Task: estimate the r2SCAN+rVV10 with HSE06 band edges result for F on O's site in Sn2(SO4)3 (P-1) (site 2i at 0.32 0.39 0.86, in the growth that favours it most).
Answer: formation energy with Fermi level at valence band top (charge +1) -1.01 eV, formation energy with Fermi level at valence band top (charge 0) 2.13 eV and formation energy with Fermi level at valence band top (charge -1) 3.46 eV

Task: estimate the DFT (PBEsol) result for tetragonal Y2O2Te (I4/mmm, #139) ((110)-plane biaxial strain: +0.8%).
Answer: lattice constant a 3.897 Å, lattice constant c 12.40 Å, density 5.951 g/cm³, mean distance to the nearest neighbour 2.463 Å, shortest distance from O to its first shell of neighbours 2.228 Å and longest distance from O to its first shell of neighbours 2.228 Å